First-principles data

formula, symmetry, functional, result
Ba2Pd6ZnSn, C2/m, r2SCAN, interband ε2 (0.5 eV) 38; interband ε2 (0.75 eV) 27; interband ε2 (1 eV) 21; interband ε2 (1.25 eV) 17; interband ε2 (1.5 eV) 20; interband ε2 (2 eV) 19
Ca2Au4In3, "Cmce, #64", r2SCAN, interband ε2 (3 eV) 5.5; interband ε2 (5 eV) 5.3
ScAu2Al, Fm-3m, r2SCAN, interband ε2 (0.5 eV) 16; interband ε2 (0.75 eV) 24; interband ε2 (1 eV) 34; interband ε2 (1.25 eV) 28; interband ε2 (1.5 eV) 25; interband ε2 (2 eV) 12
BaIn2Sn3, "P6/mmm, #191", r2SCAN, interband ε2 (0.5 eV) 118; interband ε2 (0.75 eV) 66; interband ε2 (1 eV) 32; interband ε2 (1.25 eV) 25; interband ε2 (1.5 eV) 22; interband ε2 (2 eV) 17
NiCu2Zn, "C2/m, #12", r2SCAN, interband ε2 (0.5 eV) 48; interband ε2 (0.75 eV) 27; interband ε2 (1 eV) 25; interband ε2 (1.25 eV) 22; interband ε2 (1.5 eV) 18; interband ε2 (2 eV) 15
PdGa5, "I4/mcm, #140", r2SCAN, interband ε2 (0.5 eV) 60; interband ε2 (0.75 eV) 60; interband ε2 (1 eV) 61; interband ε2 (1.25 eV) 56; interband ε2 (1.5 eV) 56; interband ε2 (2 eV) 43
La2Pt3Sn, "P6_3/mmc, #194", r2SCAN, interband ε2 (0.5 eV) 37; interband ε2 (0.75 eV) 28; interband ε2 (1 eV) 27; interband ε2 (1.25 eV) 20; interband ε2 (1.5 eV) 32; interband ε2 (2 eV) 20
ScMgGaAl, "Pmmm, #47", r2SCAN, interband ε2 (3 eV) 13; interband ε2 (5 eV) 12
LaCoSn2Bi, P4/mmm, r2SCAN+rVV10, interband ε2 (0.5 eV) 35; interband ε2 (0.75 eV) 24; interband ε2 (1 eV) 22; interband ε2 (1.25 eV) 44; interband ε2 (1.5 eV) 39; interband ε2 (2 eV) 27
MgTi3S6, "P-3m1, #164", r2SCAN+rVV10, interband ε2 (3 eV) 7.4; interband ε2 (5 eV) 8.6
CaPt4Au, F-43m, r2SCAN, interband ε2 (3 eV) 13; interband ε2 (5 eV) 6.0
CaY2HfAs4, "P2/m, #10", r2SCAN, interband ε2 (3 eV) 9.4; interband ε2 (5 eV) 8.6
La2Au3InGa4, "P-4m2, #115", r2SCAN, interband ε2 (3 eV) 13; interband ε2 (5 eV) 7.0
SrMgAu, "P-62m, #189", r2SCAN, interband ε2 (3 eV) 4.2; interband ε2 (5 eV) 5.1
Sr2Au6Zn3, "R-3c, #167", r2SCAN, interband ε2 (0.5 eV) 89; interband ε2 (0.75 eV) 46; interband ε2 (1 eV) 26; interband ε2 (1.25 eV) 21; interband ε2 (1.5 eV) 17; interband ε2 (2 eV) 18
MgPd6In8, "R-3, #148", r2SCAN, interband ε2 (3 eV) 14; interband ε2 (5 eV) 6.6
Pd6AgAu5, "Cmmm, #65", r2SCAN, interband ε2 (3 eV) 9.4; interband ε2 (5 eV) 4.6
Ta2Nb3Ru, "Cmmm, #65", r2SCAN, interband ε2 (3 eV) 20; interband ε2 (5 eV) 16
Nb4N5, "I4/m, #87", r2SCAN, interband ε2 (3 eV) 6.2; interband ε2 (5 eV) 8.4
CaScHfIr2, I-4m2, r2SCAN, interband ε2 (3 eV) 11; interband ε2 (5 eV) 9.8
La4MgNi, "F-43m, #216", r2SCAN, interband ε2 (0.5 eV) 108; interband ε2 (0.75 eV) 71; interband ε2 (1 eV) 57; interband ε2 (1.25 eV) 43; interband ε2 (1.5 eV) 34; interband ε2 (2 eV) 19
ScHfNi2Al4, "Amm2, #38", r2SCAN, interband ε2 (0.5 eV) 19; interband ε2 (0.75 eV) 21; interband ε2 (1 eV) 31; interband ε2 (1.25 eV) 38; interband ε2 (1.5 eV) 36; interband ε2 (2 eV) 21
RbMg4Mn6O15, "Im-3m, #229", r2SCAN+U, interband ε2 (0.5 eV) 17; interband ε2 (0.75 eV) 4.2; interband ε2 (1 eV) 2.1; interband ε2 (1.25 eV) 1.4; interband ε2 (1.5 eV) 1.1; interband ε2 (2 eV) 0.72
Fe4Pt5Cu, "P4/mmm, #123", r2SCAN, interband ε2 (3 eV) 16; interband ε2 (5 eV) 6.3
BiSb2Se4, "Cmcm, #63", r2SCAN+rVV10, interband ε2 (0.5 eV) 58; interband ε2 (0.75 eV) 31; interband ε2 (1 eV) 20; interband ε2 (1.25 eV) 24; interband ε2 (1.5 eV) 26; interband ε2 (2 eV) 28
Ni4Sb3Se5, "R3, #146", r2SCAN, interband ε2 (3 eV) 18; interband ε2 (5 eV) 6.9
La2GaSi3, "Imm2, #44", r2SCAN, interband ε2 (3 eV) 15; interband ε2 (5 eV) 8.7
RhGaSn, "F-43m, #216", r2SCAN, interband ε2 (3 eV) 16; interband ε2 (5 eV) 6.3
Mg4Ir7As6, Im-3m, r2SCAN, interband ε2 (3 eV) 13; interband ε2 (5 eV) 7.1
Nb12SnSb3, "Pmmm, #47", r2SCAN, interband ε2 (3 eV) 22; interband ε2 (5 eV) 9.2
SrNi3Sn2, "P6_3/mmc, #194", r2SCAN, interband ε2 (0.5 eV) 30; interband ε2 (0.75 eV) 21; interband ε2 (1 eV) 19; interband ε2 (1.25 eV) 15; interband ε2 (1.5 eV) 14; interband ε2 (2 eV) 9.9
Ba2Cu2In, Cmmm, r2SCAN, interband ε2 (3 eV) 7.5; interband ε2 (5 eV) 3.1